Computed values

1. Ba2Co(BO3)2 [C2/m], at 600 K: r2SCAN+U κL along a 1.5 W/(m K), lattice thermal conductivity along [010] 1.6 W/(m K), κL,c 1.1 W/(m K)
2. AlCr3VS8 [R3m], at 300 K: r2SCAN meta-GGA lattice thermal conductivity 8.1 W/(m K), isotope-pure lattice thermal conductivity (LTC) 8.2 W/(m K), κL at 100 nm grain size 4.2 W/(m K), thermal diffusivity due to phonons 4.1 mm²/s, ρc_v 1.97 MJ/(m³ K), heat-capacity-weighted relative anharmonic linewidth (% of phonon frequency) 0.88